First-principles data

formula & symmetry & case & theory & remark & result \\
\hline
SrAgTeF & P4/nmm, #129 & - & r2SCAN shifted to the HSE06 gap & - & theoretical absorption onset relative to the band gap 0.04 eV; photon energy hν at the 10 per micron onset of direct absorption 3.29 eV; α$_{dir}$(589 nm) 0.00 per μm; η$_{max}$ of an ideal 0.5 μm thick solar cell (direct transitions only) 16.3 % \\
pyrite iridium oxide & - & - & DFT (PBEsol) & - & Poisson's ratio (Hill) 0.300; polycrystalline longitudinal sound velocity 6.433 km s⁻¹; transverse sound velocity v$_{t}$ of the polycrystalline aggregate 3.440 km s⁻¹; Debye characteristic temperature from elastic data 537.0 K \\
CdZn$_{3}$Te$_{4}$ (cadmium zinc telluride) & P$\bar{4}$m2, #115 & -1.6% biaxial strain parallel to (001) & DFT (PBEsol) & - & strain energy 2.846 meV per atom; mean in-plane normal stress in the tension-positive convention -0.988 GPa \\
ScHTeSe & Cmc21 & - & r2SCAN0 & - & theoretical band gap E$_{g}$ 1.8 eV \\
GaAl2N3 & Immm & at 4 GPa & r2SCAN meta-GGA & - & length of lattice vector a 2.886 Å; unit-cell edge length b 4.082 Å; unit-cell edge length c 8.663 Å; ρ$_{calc}$ 5.393 g/cm^3; mean distance to the closest neighbouring atom 2.015 Å; shortest Al–X distance (X in the first shell) 2.003 Å \\
Pd$_{4}$Te (palladium telluride) & P$\bar{4}$2$_{1}$c, #114 & (101)-oriented surface, 7.9 Å thick & r2SCAN+SOC & - & electron work function 4.4 eV \\
Li$_{4}$CuSi (lithium copper silicide) & P4/mmm, #123 & - & PET-OMat-S (machine-learned potential) & - & enthalpy of formation 0.1 eV per atom \\
Cu3Ti-type Cu$_{3}$Sn & - & for T = 300 K & r2SCAN meta-GGA & - & percentage ratio of third-order to harmonic forces under classical thermal sampling 24; four-phonon percentage of the total scattering rate of heat-carrying phonons 14; percent of lattice heat conduction due to interband phonon tunneling 17 \\
zinc telluride & - & tellurium on the zinc site & r2SCAN+rVV10 with HSE06 band edges & - & zero-phonon line energy E$_{ZPL}$ for capture of a hole by the defect with charge -1 1.22 eV; Franck-Condon shift d$_{FC}$ for capture of a hole by a center of charge -1 0.52 eV; average phonon energy ⟨ħω⟩ for hole trapping at a defect of charge -1 9 meV; lower bound on the Huang–Rhys factor S for hole capture in charge state -1 58.4; classical barrier for nonradiative hole capture in charge state -1 0.24 eV; emission peak energy for radiative hole capture in charge state -1 0.70 eV \\
La$_{6}$CO$_{3}$N$_{2}$ & C2/m, #12 & - & r2SCAN meta-GGA & metallic, and in good metals electrons carry most of the heat & K/G 1.90; longitudinal acoustic velocity 5.52 km s⁻¹; S-wave velocity V$_{S}$ 3.07 km s⁻¹; mean sound speed 3.42 km s⁻¹; T$_{Debye}$ 387 K; minimum lattice thermal conductivity κ$_{min}$ 0.94 W/(m K) \\
CsAgHBr3 & C2/m & - & HSE06 hybrid DFT & - & theoretical band gap E$_{g}$ 3.6 eV \\
C$_{15}$H$_{11}$NO$_{2}$ & P2$_{1}$, #4 & - & r2SCAN meta-GGA & - & bandgap (r2SCAN, SOC not included) 1.95 eV \\
Li2AgPuCl6 & R3 & - & r2SCAN meta-GGA & - & V/N 23 A^3/atom \\
CaSmBi$_{2}$ intermetallic & R$\bar{3}$m, #166 & - & DFT (PBEsol) & - & ρ$_{calc}$ 7.78 g/cm^3; electronic density of states at the Fermi level N(E$_{F}$) 0.66 per eV per atom \\
TiCu$_{9}$In$_{2}$ intermetallic & R$\bar{3}$m, #166 & - & r2SCAN + SOC & - & orbital magnetic moment of titanium with spins along the a axis -0.018 μB \\
MgZnSSe & R3m, #160 & - & r2SCAN meta-GGA & - & electron band mass 0.21 m_0 \\